Ta3Ti3Ge2 (R32, #155), 1:1 superlattice / PBEsol+DMFT / coefficient of the T-linear term in the electronic heat capacity 27.120 mJ/(mol K²)
Mo3RuCN (C2, #5) / PBEsol+DMFT / coefficient of the T-linear term in the electronic heat capacity 10.638 mJ/(mol K²)
α-calcium metasilicate (CaSiO3) (C2/c, #15) / r²SCAN / vibrational contribution to the entropy at 50 K 5.0 J/(mol K) / vibrational contribution to the entropy at 100 K 21.5 J/(mol K) / vibrational contribution to the entropy at 200 K 57.5 J/(mol K) / vibrational contribution to the entropy at 298 K 88.5 J/(mol K) / vibrational contribution to the entropy at 600 K 157.5 J/(mol K) / vibrational contribution to the entropy at 1000 K 216.0 J/(mol K); vs measured: CaSiO3 (wollastonite, P-1): standard entropy 82 J/(mol K) (298.15 K, calorimetry)
LaZn5 (P6/mmm) / r²SCAN / ΔE_hull 1 meV per atom / atomisation energy per atom 2.23 eV/atom / electronic DOS g(EF) 0.34 per eV per atom / Sommerfeld parameter γ from the bare DOS at EF 4.86 mJ/(mol K²) / calculated density 7.22 g/cm³
FeCo (Cmmm) / r²SCAN / ΔE_hull 68 meV per atom / atomisation energy per atom 4.85 eV/atom / electronic DOS g(EF) 0.48 per eV per atom / Sommerfeld parameter γ from the bare DOS at EF 2.28 mJ/(mol K²) / calculated density 8.38 g/cm³; vs measured: FeCo (phase not stated): density 8.3 g/cm³ (Permendur, nominal 50% Co)
Ba2SrYO4 (P2/m, #10) / r²SCAN / ΔE_hull 78 meV per atom / atomisation energy per atom 5.60 eV/atom / electronic DOS g(EF) 0.22 per eV per atom / Sommerfeld parameter γ from the bare DOS at EF 4.24 mJ/(mol K²) / calculated density 6.01 g/cm³
TiPtSi (P6_3mc, #186) / PBEsol+DMFT / coefficient of the T-linear term in the electronic heat capacity 3.078 mJ/(mol K²)
PtCu3 (Pmmm, #47) / PET-OMAD-S (machine-learned potential) / minimum optical phonon frequency ω_min at the Γ point (imaginary modes negative) 102.0 cm⁻¹ / orientation-averaged linear thermal expansion coefficient αL(300 K) 12.52 ppm/K / Grüneisen coefficient at a temperature of 300 K 2.039 / constant-pressure heat capacity at 300 K 97.08 J/(mol K) / S_298.15 139.60 J/(mol K)
Y4In2O (I4/mmm, #139), element: O / r²SCAN, harmonic, at constant volume / harmonic phonon specific heat Cph at 298 K using the r2SCAN functional 165.2 J/(mol K)
SnGeS3 (P2_1/c, #14) / r²SCAN+rVV10 / vibrational contribution to the entropy at 50 K 25.0 J/(mol K) / vibrational contribution to the entropy at 100 K 62.5 J/(mol K) / vibrational contribution to the entropy at 200 K 123.0 J/(mol K) / vibrational contribution to the entropy at 298 K 166.0 J/(mol K) / vibrational contribution to the entropy at 600 K 248.5 J/(mol K) / vibrational contribution to the entropy at 1000 K 311.5 J/(mol K)
MgZrN2 (R-3m) / PET-OMAD-S (machine-learned potential) / orientation-averaged linear thermal expansion coefficient αL(300 K) 9.626 ppm/K / Grüneisen coefficient at a temperature of 300 K 1.887 / constant-pressure heat capacity at 300 K 77.52 J/(mol K) / S_298.15 66.80 J/(mol K)
Nb7Co6 (R-3m) / r²SCAN / Cv(50 K) 69 J/(mol K) / Cv(100 K) 191 J/(mol K) / Cv(200 K) 280 J/(mol K) / Cv(298 K) 303 J/(mol K) / Cv(600 K) 318 J/(mol K) / Cv(1000 K) 322 J/(mol K)
Ru3Ge (Fm-3m, #225), in the Co3Ge lattice / PBEsol+DMFT / coefficient of the T-linear term in the electronic heat capacity 16.980 mJ/(mol K²)
La4AsSe3 (Pm-3m, #221) / r²SCAN+rVV10 / ΔE_hull 0.0 meV per atom / atomisation energy per atom 5.71 eV/atom / electronic DOS g(EF) 0.49 per eV per atom / Sommerfeld parameter γ from the bare DOS at EF 9.20 mJ/(mol K²) / calculated density 6.34 g/cm³
Ca6P2N (P2_1/c, #14) / r²SCAN+rVV10 / ΔE_hull 63 meV per atom / atomisation energy per atom 3.82 eV/atom / electronic DOS g(EF) 0.04 per eV per atom / Sommerfeld parameter γ from the bare DOS at EF 0.81 mJ/(mol K²) / calculated density 2.33 g/cm³
Zr12AlSn3 (P4/mmm) / r²SCAN / ΔE_hull 32 meV per atom / atomisation energy per atom 5.47 eV/atom / electronic DOS g(EF) 0.85 per eV per atom / Sommerfeld parameter γ from the bare DOS at EF 31.8 mJ/(mol K²) / calculated density 6.98 g/cm³ / formation energy with SOC -0.371 eV/atom
SRO (SrRuO3) (P6_3mc, #186) / PBEsol+DMFT / coefficient of the T-linear term in the electronic heat capacity 19.935 mJ/(mol K²); vs measured: SrRuO3 (Pnma): Sommerfeld coefficient 33 mJ/(mol K²)
ZrNiAl2 (R-3m, #166) / r²SCAN / ΔE_hull 41 meV per atom / atomisation energy per atom 5.02 eV/atom / electronic DOS g(EF) 0.46 per eV per atom / Sommerfeld parameter γ from the bare DOS at EF 4.40 mJ/(mol K²) / calculated density 5.45 g/cm³
Sr2MgCu2 (P4/mbm, #127) / r²SCAN / ΔE_hull 80 meV per atom / atomisation energy per atom 2.63 eV/atom / electronic DOS g(EF) 0.62 per eV per atom / Sommerfeld parameter γ from the bare DOS at EF 7.35 mJ/(mol K²) / calculated density 4.02 g/cm³
MgGaAl (P-6m2, #187) / r²SCAN / ΔE_hull 75 meV per atom / atomisation energy per atom 2.76 eV/atom / electronic DOS g(EF) 0.32 per eV per atom / Sommerfeld parameter γ from the bare DOS at EF 2.25 mJ/(mol K²) / calculated density 3.71 g/cm³
ordered TaTe1.5S0.5 (P-6m2, #187) / r²SCAN+rVV10 / ΔE_hull 89 meV per atom / atomisation energy per atom 5.10 eV/atom / electronic DOS g(EF) 0.51 per eV per atom / Sommerfeld parameter γ from the bare DOS at EF 3.63 mJ/(mol K²) / calculated density 8.50 g/cm³ / formation energy with SOC -0.551 eV/atom
Y6C2NSe3 (C2/m, #12) / r²SCAN / ΔE_hull 7 meV per atom / atomisation energy per atom 5.97 eV/atom / electronic DOS g(EF) 0.19 per eV per atom / Sommerfeld parameter γ from the bare DOS at EF 5.4 mJ/(mol K²) / calculated density 5.68 g/cm³
Co5Ga3 (Cmmm, #65) / r²SCAN / Cv(50 K) 33.6 J/(mol K) / Cv(100 K) 108.0 J/(mol K) / Cv(200 K) 168.0 J/(mol K) / Cv(298 K) 184.8 J/(mol K) / Cv(600 K) 196.0 J/(mol K) / Cv(1000 K) 198.4 J/(mol K)
Zr5Ga2Si (I4/mcm, #140) / r²SCAN / ΔE_hull 77 meV per atom / atomisation energy per atom 5.47 eV/atom / electronic DOS g(EF) 0.75 per eV per atom / Sommerfeld parameter γ from the bare DOS at EF 14.08 mJ/(mol K²) / calculated density 6.47 g/cm³
AlCrSbO6 (P42nm) / r²SCAN+U / Cv(50 K) 9.0 J/(mol K) / Cv(100 K) 41.4 J/(mol K) / Cv(200 K) 111.6 J/(mol K) / Cv(298 K) 154.8 J/(mol K) / Cv(600 K) 202.5 J/(mol K) / Cv(1000 K) 216.0 J/(mol K)
Sc3NiSi3 (C2/m) / r²SCAN / ΔE_hull 0.0 meV per atom / atomisation energy per atom 5.28 eV/atom / electronic DOS g(EF) 0.47 per eV per atom / Sommerfeld parameter γ from the bare DOS at EF 7.70 mJ/(mol K²) / calculated density 3.95 g/cm³
RuCuAl4 (P3m1, #156) / PBEsol+DMFT / coefficient of the T-linear term in the electronic heat capacity 10.002 mJ/(mol K²)
Ti2NbZn6 (P6/mmm, #191) / r²SCAN / ΔE_hull 86 meV per atom / atomisation energy per atom 2.92 eV/atom / electronic DOS g(EF) 0.56 per eV per atom / Sommerfeld parameter γ from the bare DOS at EF 11.97 mJ/(mol K²) / calculated density 7.12 g/cm³
Zr3InN (R-3c) / r²SCAN / ΔE_hull 93 meV per atom / atomisation energy per atom 5.82 eV/atom / electronic DOS g(EF) 0.59 per eV per atom / Sommerfeld parameter γ from the bare DOS at EF 6.95 mJ/(mol K²) / calculated density 7.29 g/cm³
La5B4N9 (Pbcm) / r²SCAN / vibrational contribution to the entropy at 50 K 27 J/(mol K) / vibrational contribution to the entropy at 100 K 99 J/(mol K) / vibrational contribution to the entropy at 200 K 230 J/(mol K) / vibrational contribution to the entropy at 298 K 338 J/(mol K) / vibrational contribution to the entropy at 600 K 580 J/(mol K) / vibrational contribution to the entropy at 1000 K 788 J/(mol K)
AgCo4Sn (F-43m, #216) / PBEsol+DMFT / coefficient of the T-linear term in the electronic heat capacity 71.28 mJ/(mol K²)
La3RhGe (Pnma) / r²SCAN / ΔE_hull 77 meV per atom / atomisation energy per atom 4.97 eV/atom / electronic DOS g(EF) 0.84 per eV per atom / Sommerfeld parameter γ from the bare DOS at EF 9.95 mJ/(mol K²) / calculated density 6.77 g/cm³